Simulation summary

compound, space group, case, theory, remark, result, measured
zirconium orthosilicate, "I41/amd, #141", defect pair of an oxygen vacancy and a silicon vacancy, PBE0, the host may rearrange around v_O–v_Si(+1); v_O–v_Si can rearrange into a lower defect, (+1/-2) CTL above the VBM 2.83 eV, -
Sr2CrN3, P-1, -, GW (G0W0@r2SCAN), -, computed energy gap 1.67 eV, -
a-LaTiYOx (La:Ti:Y = 71:15:14), -, -, r2SCAN+rVV10, a learned potential made the glass, minimum thermal conductivity κ_min at room temperature from the Cahill model 0.77 W/(m·K); Cahill-Pohl lower limit to the thermal conductivity at high T 0.83 W/(m·K); longitudinal sound velocity 4.71 km s⁻¹; transverse sound velocity 2.39 km s⁻¹, -
AgVOF4, "P21/c, #14", "(100) surface, top layer F, then AgO, from the bulk band edges", r²SCAN, -, surface ionization potential 7.06 eV, -
Ca2NpVO6, P21/c, -, r²SCAN, -, valence-band effective DOS at room temperature 2.5e+20 cm^-3; ΔE to next VB (same spin) 0.00 eV; energy offset to the valence-band maximum of the other spin channel 2.65 eV, -
P-1 CaGe2O5(100) on P43212 SiO2(001), -, -, r2SCAN+rVV10 with HSE06 band edges, -, valence band offset Ev(CaGe2O5) − Ev(SiO2) 1.10 eV; conduction band offset Ec(CaGe2O5) − Ec(SiO2) -1.82 eV, -
YLu3Al4, "Im-3m, #229", -, r2SCAN+SOC, -, cell volume per atom 21.8 Å³ per atom, -
Nb5Mo4Fe, "P4/mmm, #123", -, PBEsol, -, cell volume per atom 15.9 Å³ per atom, -
Sm3Tl5, "Cmcm, #63", "(001) surface, top layer SmTl3, then Tl", r²SCAN, -, work function φ 3.68 eV, -
manganese germanium nitride, "R-3m, #166", -, SevenNet-l3i5 (machine-learned potential), not the ground state, C44 68.77 GPa; Γ-point frequency of the computational cell's topmost phonon branch 743.5 1/cm; ν (Hill average) 0.295; longitudinal sound velocity vl (polycrystalline) 5.589 km s⁻¹; transverse elastic wave velocity in the polycrystal 3.012 km s⁻¹; elastic Debye temperature θD 447.3 K, -
Mg2ZnCdO4, I-4, -, HSE06, -, computed minimum direct band gap 3.124 eV, -
GdMo5O8, "P21/c, #14", -, HSE06, -, magnitude of the largest Gd magnetic moment within atomic spheres 6.88 μB; magnitude of the largest Mo magnetic moment within atomic spheres 1.25 μB, -
silver difluoride, "Cmce, #64", -, UppASD on a fit to orders in HSE06, -, Néel point adopted for the spin-dynamics calculation 282 K, -
Pd3IrTe4, P-3m1, -, r²SCAN, -, crystal density 9.87 g/cm^3; energy relative to competing phases 111 meV per atom; cohesive energy (E_coh) 3.83 eV per atom; density of states at the Fermi energy 0.48 per eV per atom, -
magnesium sulphide, "R3m, #160", -, r²SCAN, -, max. phonon frequency 434 1/cm; maximum ωLO(Γ) 434 1/cm; first moment of the normalized phonon density of states 249 1/cm; θD (from mean phonon frequency) 478 K; largest frequency gap in the phonon band structure 15 1/cm; zero-point vibrational energy (ZPVE) 46.3 meV per atom, "MgS (NaCl type, Fm-3m): zone-centre LO phonon 430 cm⁻¹"
Pcca BiGaO3(001) on I4/mmm CaO2(001), -, -, r2SCAN+rVV10 with HSE06 band edges, -, valence band offset Ev(BiGaO3) − Ev(CaO2) -0.27 eV; conduction band offset Ec(BiGaO3) − Ec(CaO2) -2.44 eV, -